Calculated properties

compound  space group  method  result
ordered InAs<sub>0.25</sub>Sb<sub>0.75</sub>  R3m, rhombohedral  PET-OMat-S (machine-learned potential)  unit cell volume (hexagonal axes) 1670 Å³; number of atoms in the cell 48
SrNd<sub>3</sub>Te<sub>4</sub>  Pm-3m, cubic  GGA-PBEsol  cell volume 253.0 Å³; number of atoms in the cell 8
Zr<sub>8</sub>Au<sub>4</sub>ZnHg<sub>3</sub>  Immm, orthorhombic  PET-OMAD-S (machine-learned potential)  unit-cell volume (32 atoms) 618.2 Å³; volume per atom 19.32 Å³
CV<sub>2</sub>  P-3m1, trigonal  GFN1-xTB (tight binding)  volume of the unit cell 32.44 Å³; number of formula units Z 1